DFT results

DFT-r2SCAN run on rhombohedral intermetallic Sc2ZrZn9 (space group R-3m) finished: unit cell volume (hexagonal axes, Z = 3) = 574.2 Å³
DFT-r2SCAN run on trigonal potassium aluminum tungstate (space group P-3m1) finished: unit-cell volume = 188.2 Å³, number of formula units Z = 1
DFT-r2SCAN run on Pa6NpN12 (space group R-3) finished: volume of the unit cell (hexagonal axes, 57 atoms) = 824.8 Å³, volume per atom = 14.47 Å³
DFT-PBEsol run on tetragonal intermetallic Sc2Ag (space group I4/mmm) finished: unit cell volume (6 atoms) = 126.3 Å³, volume per atom = 21.05 Å³
GFN1-xTB (tight binding) run on diamond cubic silicon (space group Fd-3m) finished: volume of the unit cell (8 atoms) = 175.9 Å³
PET-OMat-S (machine-learned potential) run on tetragonal SrRuRhSi2 (strontium ruthenium rhodium silicide) (space group I-4m2) finished: unit cell volume (10 atoms) = 183.1 Å³
DFT-r2SCAN run on hexagonal intermetallic GdZnTl (space group P6_3/mmc) finished: cell volume (Z = 2) = 139.3 Å³
DFT-r2SCAN run on tetragonal intermetallic Y2CuZn (space group P4/mmm) finished: volume of the conventional unit cell = 86.84 Å³, number of atoms in the cell = 4